Calculated properties

## CuSc5Se8 (F-43m, no. 216)
r2SCAN meta-GGA results
heat capacity per unit mass at constant volume and 298 K: 0.358 J/(g K)

## Ca2MgAs2 (Cmc21)
r2SCAN+rVV10 results
heat capacity per unit mass at constant volume and 298 K: 0.459 J/(g K)

## chalcopyrite AgInS2 (I-42d)
r2SCAN meta-GGA results
heat capacity per unit mass at constant volume and 298 K: 0.322 J/(g K)

## Ba5P2O2 (Ima2, no. 46)
r2SCAN+rVV10 results
heat capacity per unit mass at constant volume and 298 K: 0.272 J/(g K)

## Rb3(CO3)F (R-3c, no. 167)
r2SCAN meta-GGA results
heat capacity per unit mass at constant volume and 298 K: 0.466 J/(g K)

## GeS2 (P42/nmc)
r2SCAN+rVV10 results
heat capacity per unit mass at constant volume and 298 K: 0.479 J/(g K)

## Sr2YAgSe4 (P2/m, no. 10)
r2SCAN+rVV10 results
heat capacity per unit mass at constant volume and 298 K: 0.282 J/(g K)

## RbBe2F5 (C2, no. 5)
r2SCAN meta-GGA results
heat capacity per unit mass at constant volume and 298 K: 0.735 J/(g K)

## Ba2ZnN2 (I4/mmm, no. 139)
r2SCAN meta-GGA results
heat capacity per unit mass at constant volume and 298 K: 0.301 J/(g K)

## ZrSeS (P2_1/m, no. 11)
r2SCAN+rVV10 results
heat capacity per unit mass at constant volume and 298 K: 0.343 J/(g K)

## Rb2Se3 (Cmc2_1, no. 36)
r2SCAN+rVV10 results
heat capacity per unit mass at constant volume and 298 K: 0.298 J/(g K)

## Sr2P2S6 (P2_1/c, no. 14)
r2SCAN meta-GGA results
heat capacity per unit mass at constant volume and 298 K: 0.500 J/(g K)